Computed values

LDA gives tetragonal intermetallic WCo3Al2 (P4/mmm) a cell volume of 68.49 Å³ and a number of atoms in the cell of 6.

r²SCAN gives ScRhAl (I4mm) a cell volume of 99.24 Å³ and a number of formula units Z of 2.

r²SCAN gives YSc2NpO8 (Cmmm) a cell volume of 319.4 Å³, a number of formula units Z of 2 and a volume per atom of 13.31 Å³.

rev-vdW-DF2 gives rhombohedral Na3Li(SO4)2·6H2O (R3c) a cell volume (hexagonal axes) of 1855 Å³, a number of formula units Z of 6 and a volume per atom of 9.660 Å³.

MACE-MPA-0 (machine-learned potential) gives anatase-type tin dioxide a cell volume (Z = 4) of 169.4 Å³.

PBE0+SOC gives triclinic calcium gold fluoride (CaAuF5) (P-1) a cell volume of 130.5 Å³, a number of atoms in the cell of 7 and a volume per atom of 18.64 Å³.

r²SCAN predicts that tetragonal intermetallic Y2CoAl8 (P4/mmm) has a cell volume of 195.8 Å³, a number of atoms in the cell of 11 and a volume per atom of 17.80 Å³.

r2SCAN+D4 predicts that triclinic As5N2S8Cl5 (P1) has a cell volume of 519.2 Å³ and a number of atoms in the cell of 20.

PBEsol predicts that orthorhombic gallium aluminum arsenide (GaAl2As3) (Imm2) has a cell volume of 275.9 Å³ and a number of formula units Z of 2.

r²SCAN predicts that Mn3AgAu (I4mm) has a cell volume of 160.2 Å³ and a number of formula units Z of 2.

N12 predicts that orthorhombic cadmium mercury telluride (Cd2HgTe3) (Cmc2_1) has a cell volume of 838.2 Å³ and a number of formula units Z of 4.

r²SCAN predicts that trigonal Mg4B7F (P-3m1) has a cell volume of 236.6 Å³ and a number of formula units Z of 2.